DFT results

Compound, Symmetry, Method, Remark, Result
CaCuO2, "P4/mmm, tetragonal", DFT-HSE06, -, unit cell volume 47.04 Å³; number of atoms in the cell 4
CdZnO2, "I-42d, tetragonal", DFT-HSE06, -, unit cell volume 222.9 Å³; number of formula units Z 4
Nd2Co3Ga9, "Cmcm, orthorhombic", DFT-PBE, -, unit cell volume (Z = 4) 924.0 Å³; volume per atom 16.50 Å³
Cu2InCoSe4, "I-42m, tetragonal", DFT-PBEsol, -, unit cell volume (16 atoms) 344.8 Å³
LiIrAu, "Imma, orthorhombic", PET-OMat-S (machine-learned potential), -, unit cell volume (12 atoms) 214.9 Å³
TiVWNbO8, "Pmmm, orthorhombic", rSCAN, doubtful, unit cell volume (Z = 1) 130.8 Å³
(H3O)Ag(HSO4)2, P21/c, r2SCAN+rVV10, -, unit cell volume 690.2 Å³; number of atoms in the cell 68
InAl5Sb5As, "Pm, monoclinic", DFT-PBEsol, -, unit cell volume (Z = 1) 348.7 Å³
Be7Al2P2S4Cl6, "C222, orthorhombic", r2SCAN+rVV10, -, unit cell volume (Z = 2) 753.9 Å³
CuPt-ordered Ga2PAs, R3m, GFN1-xTB (tight binding), -, unit cell volume (hexagonal axes) 277.9 Å³; number of atoms in the cell 12
HfZr4Se5Te5, "P3m1, trigonal", rev-vdW-DF2, -, unit cell volume (15 atoms) 412.7 Å³; volume per atom 27.51 Å³
Ti2PbC, "P6_3/mmc, hexagonal", DFT-PBEsol, -, unit cell volume (8 atoms) 121.5 Å³
spinel CuRh2S4, Fd-3m, DFT-r2SCAN, -, unit cell volume (Z = 8) 942.5 Å³
vacancy-ordered double perovskite Rb2PdCl6, -, PET-OMAD-S (machine-learned potential), -, unit cell volume 959.7 Å³; number of atoms in the cell 36; volume per atom 26.66 Å³
BaCu2O2, "I4_1/amd, tetragonal", MACE-MPA-0 (machine-learned potential), -, unit cell volume (20 atoms) 337.6 Å³
ZrNiCuSi2, "I-4m2, tetragonal", DFT-PBEsol, -, unit cell volume (10 atoms) 136.8 Å³; volume per atom 13.68 Å³
LiP4, "C2/m, monoclinic", DFT-r2SCAN, -, unit cell volume (Z = 4) 384.0 Å³; volume per atom 19.20 Å³
Pb27Sn8VTe36, "Pmm2, orthorhombic", r2SCAN+rVV10, -, unit cell volume (Z = 1) 2407 Å³; volume per atom 33.43 Å³
W, -, DFT-HSE06, -, unit cell volume (2 atoms) 31.66 Å³
Na2SnF6, P42/mnm, r2SCAN+rVV10, -, unit cell volume 251.1 Å³; number of atoms in the cell 18
Mg3Zn5S7Se, "P3m1, trigonal", MACE-MPA-0 (machine-learned potential), -, unit cell volume 348.5 Å³; number of atoms in the cell 16; volume per atom 21.78 Å³
Mn2C, P-31m, DFT-r2SCAN, -, unit cell volume 93.51 Å³; number of atoms in the cell 9; volume per atom 10.39 Å³
Ti2NbCu, Fm-3m, DFT-r2SCAN, -, unit cell volume 248.6 Å³; number of atoms in the cell 16
LaTiGe, P4/nmm, DFT-r2SCAN, -, unit cell volume (6 atoms) 143.2 Å³; volume per atom 23.86 Å³